{"formula": "SrPd2As2", "sg": "I4/mmm", "case": "on the lattice of SrCo2As2", "xc": "DFT-HSE06", "remark": "doubtful: it relaxed to a cell whose proportions differ from the given one's by over 8%", "lowest optical phonon at the zone centre (negative if imaginary) [cm⁻¹]": 95.09}